Compound & Symmetry & Theory & Remark & Result \\
\hline
melt-quenched amorphous Sb$_{0.38}$Se$_{0.33}$Ge$_{0.29}$ & - & r2SCAN+rVV10 & a learned potential made the glass & density 5.33 g/cm³ \\
orthorhombic Pb$_4$Bi$_2$S$_7$ (lead bismuth sulfide) & Cmcm & r2SCAN+rVV10 & - & density 7.22 g/cm³; decomposition energy (negative if stable) 11 meV per atom; cohesive energy 3.58 eV atom⁻¹ \\